| formula | symmetry | theory | result |
|---|---|---|---|
| Np2CeLaO6 | Pm, No. 6 | r²SCAN | mass density 8.96 g/cm^3; energy above the convex hull of competing phases 25 meV/atom; cohesion energy 6.88 eV/atom |
| V6Nb10K10O45 | P-3m1, No. 164 | r2SCAN+rVV10 | mass density 3.77 g/cm^3; energy above the convex hull of competing phases 37 meV/atom; cohesion energy 6.02 eV/atom |
| GdSb | Fm-3m | r²SCAN | mass density 7.53 g/cm^3; energy above the convex hull of competing phases -230 meV/atom; cohesion energy 4.63 eV/atom; total density of states (TDOS) at EF 0.11 per eV per atom |
| Be2Cu3Pd | P4/mmm, No. 123 | r²SCAN | mass density 8.11 g/cm^3; energy above the convex hull of competing phases 27 meV/atom; cohesion energy 4.10 eV/atom; total density of states (TDOS) at EF 0.29 per eV per atom |
| LiSi6As3 | Cc, No. 9 | r²SCAN | mass density 3.19 g/cm^3; energy above the convex hull of competing phases 38 meV/atom; cohesion energy 3.97 eV/atom |
| VNb2CAs | Cmcm, No. 63 | r²SCAN | mass density 7.68 g/cm^3; energy above the convex hull of competing phases 3 meV/atom; cohesion energy 6.28 eV/atom; total density of states (TDOS) at EF 0.53 per eV per atom |
| Cr2CsCl6 | Cm, No. 8 | r2SCAN+U | mass density 2.66 g/cm^3; energy above the convex hull of competing phases 31 meV/atom |
| divanadium hydride | P-3m1, No. 164 | r²SCAN | mass density 5.89 g/cm^3; energy above the convex hull of competing phases 182 meV/atom; cohesion energy 3.90 eV/atom; total density of states (TDOS) at EF 1.04 per eV per atom |
| vacancy-ordered double perovskite cesium hexachlorotungstate(IV) | - | PBE | mass density 3.69 g/cm^3; energy above the convex hull of competing phases -32 meV/atom; cohesion energy 3.51 eV/atom; total density of states (TDOS) at EF 1.12 per eV per atom |
| Be2CuRh | Fm-3m, No. 225 | r²SCAN | mass density 7.64 g/cm^3; energy above the convex hull of competing phases 20 meV/atom; cohesion energy 4.67 eV/atom; total density of states (TDOS) at EF 0.30 per eV per atom |
| Fe8Co3O16 | P2/m, No. 10 | r2SCAN+U | mass density 5.03 g/cm^3 |
| bismuth oxytelluride | I4/mmm, No. 139 | r2SCAN+rVV10 | mass density 9.58 g/cm^3; energy above the convex hull of competing phases -32 meV/atom; cohesion energy 3.68 eV/atom |